Within r²SCAN shifted to the HSE06 gap, monoclinic CuO₈P₂Sb (P2₁/m) is found to have a refractive index at 589 nm (at 4° from b) of 0.09, a refractive index at 589 nm (at 38° from c) of 1.43 and a refractive index at 589 nm (at 43° from a) of 1.67.
Within r2SCAN, orthorhombic CaIn₄Sn (Cmcm) is found to have an electrons per atom (filled shells, Sn 5p) of 2.5 and a band centre from the Fermi level (filled shells, Sn 5p) of -2.72 eV.
Within r2SCAN, Ti2IrPdCu2In2 (P-4m2) is found to have a bulk modulus of 158 GPa.
rhombohedral Al₃TiY₂ (R-3m) was studied in r2SCAN, where its log moment slope with log volume equals 2.33 and its hydrostatic bulk modulus equals 81.7 GPa.
Within r2SCAN, monoclinic BiOPSc₃ (P2₁/m) is found to have a unscreened plasma energy of free electrons of 2.05 eV, a least unscreened plasma energy over polarisations of 1.41 eV, a lowest plasmon of 15.25 eV, a sunlight absorbed by an opaque piece of 62 %, a daylight through a 10 nm film of 35 % and a width of hyperbolic range of 0.00 eV.
Within r²SCAN+rVV10 and r²SCAN, monoclinic GeNO₂ (Pm) (remark: signs depend on the cell's orientation) is found to have a piezoelectric strain coefficient (d11) of -14.0 pC/N, a piezoelectric strain coefficient (d12) of 0.2 pC/N, a piezoelectric strain coefficient (d13) of 11.5 pC/N, a piezoelectric strain coefficient (d15) of 6.2 pC/N, a piezoelectric strain coefficient (d24) of -1.2 pC/N and a piezoelectric strain coefficient (d26) of 5.5 pC/N.
Within r2SCAN, monoclinic In₃Pt₂Sr₂ (C2/m) is found to have a states at the Fermi level of 0.40 per eV per atom.
Within r2SCAN, neutral Va_Ta in tetragonal N₅Ta₄ (I4/m) (tantalum chemical potential at its upper limit) is found to have a unrelaxed formation energy of 3.69 eV and a change of net moment of 0.0 μB.
Li6Si2O7 (P-421m) was studied in r2SCAN, where its gap slope with pressure equals 44.8 meV/GPa, its calculated gap slope with log volume equals -3.85 eV, its calculated least direct gap slope with log volume equals -3.77 eV and its hydrostatic bulk modulus equals 86.1 GPa.
monoclinic Cl₅CoKMn (C2/c) was studied in r²SCAN+U+rVV10, where its largest spin moment within a sphere equals 4.43 μB and its best other order less best altermagnet equals -6.4 meV per magnetic atom.
Within r²SCAN+U, O3-type NaS₂V (remark: without LO-TO splitting) is found to have a highest zone-center phonon of 339 cm-1.
monoclinic CuMgO₂ (P2₁/m) was studied in r2SCAN, where its elastic constant (C44) equals 82.3 GPa, its elastic constant (C55) equals 74.4 GPa, its elastic constant (C66) equals 85.2 GPa, its elastic constant (C15) equals -57.1 GPa, its elastic constant (C25) equals -29.5 GPa and its elastic constant (C35) equals -83.2 GPa.
Ba_K in monoclinic H₃KO₈Se₂ (P2₁/c) (at the chemical potentials of the host's decomposition phases) was studied in r²SCAN with HSE06 band edges (remark: further charges may be stable), where its formation energy with Fermi level at valence band top (charge +1) equals -2.01 eV.
Within r2SCAN, rhombohedral F₁₅LaZr₃ (R3m) is found to have a hole mass (in the ab plane) of 21 m_e and a hole mass (along c) of 31 m_e.
tetragonal As₃AuLa₂Rh₄ (P-4m2) was studied in r2SCAN, where its mean Bader charge (La) equals 1.62 e, its mean Bader charge (Rh) equals -0.46 e, its mean Bader charge (Au) equals -0.50 e and its mean Bader charge (As) equals -0.30 e.
triclinic AgO₄S (P-1) (T = 300 K) was studied in r2SCAN, where its median lifetime (heat carriers along the best direction) equals 5.0 ps.
Within r2SCAN, monoclinic Mo₄O₁₅Y₂ (P2₁/c) (T = 300 K) is found to have a frequency below which heat is carried (50%) of 36 cm-1.
Within r2SCAN, Mg4InGa15 (P4/mmm) is found to have a field gradient Vzz (In) of 4.68 ×10²¹ V/m², a field gradient's asymmetry (In) of 0.00, a quadrupole coupling size (In) of 87.3 MHz and a highest NQR line (In) of 14.6 MHz.
Within r2SCAN, NaYSe2 (Pmmn) is found to have a density of 4.37 g/cm³, an energy above competing phases of 32 meV/atom and a cohesive energy of 4.53 eV/atom.
Within r²SCAN+rVV10, monoclinic Cl₈LiPu₂ (C2/m) is found to have a plasma frequency of 0.54 eV, a rms Fermi velocity of 0.75 ×10⁵ m/s, a resistivity times mean free path of 133 ×10⁻¹⁶ Ω m², a lowest plasma frequency of 0.06 eV, a highest plasma frequency of 0.93 eV and a resistivity times mean free path along best axis of 45.5 ×10⁻¹⁶ Ω m².
Within r2SCAN, neutral Va_Pt in L12 Pt₃Zr (platinum chemical potential at its upper limit) is found to have a unrelaxed formation energy of 2.34 eV and a change of net moment of 0.0 μB.
Within r2SCAN, orthorhombic In₅La₆Sn (Immm) is found to have a unscreened plasma energy of free electrons of 2.84 eV, a least unscreened plasma energy over polarisations of 2.62 eV, a lowest plasmon of 11.68 eV, a plasmonic quality −ε1/ε2 at 633 nm of 0.31, a sunlight absorbed by an opaque piece of 38 % and a daylight through a 10 nm film of 23 %.
Experimentally, O7Pb3Si2 (R-3c) has a density of 6.707 g/cm³ (barysilite). Within r2SCAN, lead barysilite (O₇Pb₃Si₂) is found to have an energy above hull of 0.0 meV/atom, a cohesive energy of 5.33 eV/atom, a density of 6.72 g/cm³ and a formation energy with spin-orbit coupling of -2.110 eV/atom.
Hf5TiC2N4 (C2/m) (+1.5% biaxial strain in the (001) plane) was studied in BLYP, where its density of states within about 0.4 eV of the Fermi level equals 0.297 states/eV per atom.